Calculated properties

LaNiSn3 [Cmmm] | r²SCAN | states at Fermi level with spin-orbit coupling 0.31 per eV per atom